Within r²SCAN, Ca4Ag3AuAs4 [Imm2] is found to have a lowest ω_opt(Γ) (< 0 if imaginary) of -26.08 cm⁻¹. Within r²SCAN, silicon substituting for germanium adjacent to silicon substituting for germanium (SiGe–SiGe) in rutile GeO2 [P4_2/mnm, tetragonal] is found to have an E_b for (Si(Ge)-Si(Ge))^{0} formed from Si(Ge)^{0} + Si(Ge)^{0} (energy cost of separating the pair) of -0.03 eV. Within HSE06, Ag1 Ba1 Cu1 Ge1 Sn1 [Imm2, orthorhombic] (remark: without LO-TO splitting) is found to have an ω_max(Γ) of 179 cm⁻¹. Within r²SCAN, TaVMoIr [F-43m] is found to have a shortest Ta–Ir bond length of 2.70 Å, a shortest Ta–Mo bond length of 2.70 Å and a shortest V–Mo bond length of 2.70 Å.